magnesium tin oxide Mg₃Sn₅O₈ (Pm, #6), neutral Sn-on-Mg antisite defect (site 2 of 3), 32-atom host supercell, chemical potentials taken from the elemental phases; r2SCAN+D3(BJ); formation energy 4.52 eV
Ag2AuCu5 (Imma); MACE-MPA-0 (machine-learned potential); bulk modulus 117 GPa
AcZrAsO₂ (Cmcm, #63); DFT (r2SCAN); zz component of the Ac electric-field-gradient tensor in its principal axis system 30.4 ×10²¹ V/m²; Ac quadrupolar asymmetry parameter η_Q 0.73; zz component of the Zr electric-field-gradient tensor in its principal axis system -26.8 ×10²¹ V/m²; Zr quadrupolar asymmetry parameter η_Q 0.00; unsigned quadrupole coupling constant (QCC) of Zr 114 MHz; frequency of the uppermost Zr NQR line 34.2 MHz
Cs₂TcClF₅ (I4mm, #107); DFT (r2SCAN); ΔH_f -2.67 eV atom⁻¹
Ni₂Fe₃V(PO₄)₆ (R3, #146); r2SCAN+U; number of electrons in occupied 3p states per P atom 1.0; mean energy of the filled phosphorus 3p states measured from the valence band edge -5.24 eV; number of electrons in occupied 2p states per O atom 5.1; mean energy of the filled oxygen 2p states measured from the valence band edge -3.07 eV
ScAg₈Zn₄ intermetallic (I4/mmm, #139); DFT (r2SCAN); ΔH_f -0.09 eV atom⁻¹
lithium strontium gold oxide LiSr₂AuO₄ (P4/mmm, #123); DFT (PBEsol); elastic stiffness constant C13 32.59 GPa; elastic stiffness constant C33 163.9 GPa; elastic stiffness constant C44 38.26 GPa; polycrystalline Poisson's ratio ν (Hill average) 0.279; longitudinal wave velocity of the polycrystalline aggregate 4.924 km/s; transverse sound velocity v_t of the polycrystalline aggregate 2.725 km/s
Y2AuSi2 (C2/m); DFT (r2SCAN); volume magnetization μ_0M 0.067 T; P(E_F) -45 %
CsBi(CO₃)₂ (C2/c, #15); DFT (r2SCAN); m_e* (DOS) 5.8 m₀; electron effective density of states (Nc) at 300 K 3.5e+20 per cm³; CB1–CB2 separation 0.10 eV; effective mass (holes) 11 m₀; hole density-of-states effective mass 10 m₀; effective density of states for holes at T = 300 K 8e+20 per cm³
LaCo₂GeB (I4mm, #107); DFT (r2SCAN); optical absorption per unit volume of a small spherical particle in water between 400 and 700 nm 15 μm²/μm³; optical absorption per unit volume of a small spherical particle in water between 700 and 1350 nm 6.1 μm²/μm³
ordered Cd₀.₆Mg₀.₄S₀.₂Te₀.₈ (R3m, #160); PET-OMAD-S+D3(BJ) (machine-learned potential) (remark: without LO-TO splitting); highest phonon wavenumber at q = 0 (without LO–TO splitting) 366 cm-1
SrAl₄O₇ (strontium dialuminate) (C2/c, #15), temp. 300 K; DFT (r2SCAN); cubic anharmonic force as a percentage of the harmonic force at classical thermal displacements 14; four-phonon scattering as a percentage of all scattering of heat-carrying phonons 6; coherence contribution to lattice thermal conductivity in percent 7
Ag₂SbSe₂S (Cmc2₁, #36); r2SCAN+rVV10; Sb–S nearest-neighbor distance 2.41 Å; Ag–S nearest-neighbor distance 2.49 Å; Ag–Se nearest-neighbor distance 2.58 Å
cubic perovskite BaVO₃; DFT (PBEsol); V/N 12.0 Å^3/atom
LaIn3Se6 (P21/m); r2SCAN+rVV10; stiffness coefficient c46 0.1 GPa
H₅NCl₂ (Imm2, #44), under 2 GPa; HSE06+BSE; lowest direct exciton binding energy 1.149 eV; E_opt (first bright exciton) 6.038 eV; index of refraction at 589 nm (excitons included) 1.729
LaNbO₄ (lanthanum niobate) (P2/c, #13), temp. 300 K; DFT (r2SCAN); lattice thermal conductivity (k_L) 5.0 W m-1 K-1; phonon thermal conductivity of the isotopically pure crystal 5.0 W m-1 K-1; κ_lat (grain size 100 nm) 3.7 W m-1 K-1; lattice thermal diffusivity 2.1 mm²/s; volumetric heat capacity at constant volume 2.34 MJ/(m³ K); heat-capacity-weighted relative anharmonic linewidth (% of phonon frequency) 2.4
BaCa₆O(PO₄)₄ (R-3m, #166), holes in the valence band; r2SCAN + spin-orbit coupling (remark: The holes are so heavy that they may hop rather than move in bands, which the calculation assumes); absolute Seebeck coefficient S(T = 900 K) at doping level N = 1e+18 cm⁻³ 817 μV/K; absolute Seebeck coefficient S(T = 900 K) at doping level N = 1e+19 cm⁻³ 619 μV/K; absolute Seebeck coefficient S(T = 900 K) at doping level N = 1e+20 cm⁻³ 420 μV/K; absolute Seebeck coefficient S(T = 900 K) at doping level N = 1e+21 cm⁻³ 215 μV/K
copper gold antimonide CuAuSb₂ (Amm2, #38); DFT (r2SCAN); V/N 23.2 Å^3/atom
beryllium copper arsenide BeCuAs (R-3m, #166); DFT (PBEsol); bulk modulus 107 GPa
titanium niobium hafnium silicide Ti₂NbHfSi₄ (Pmmm, #47); DFT (PBEsol); density of states N(E) averaged over approximately E_F ± 0.2 eV 0.561 states/eV per atom
ordered ZnSn₀.₅Si₀.₅N₂ (Pmn2₁, #31); hybrid DFT (HSE06); calculated direct gap E_g^dir 2.56 eV
technetium phosphide Tc₃P (I-42m, #121); DFT (r2SCAN) (remark: metallic, and in good metals electrons carry most of the heat); K/G 2.75; longitudinal speed of sound 6.38 km/s; transverse speed of sound 3.16 km/s; mean sound velocity v_m 3.54 km/s; Debye temperature T_D 442 K; κ_L,min 1.2 W m-1 K-1
CdSiN₂ (I-42d, #122), -2.4% isotropic strain within the (001) plane; PET-MAD-S 1.6+D3(BJ) (machine-learned potential); minimum optical phonon frequency ω_min at the Γ point (imaginary modes negative) 121.1 cm-1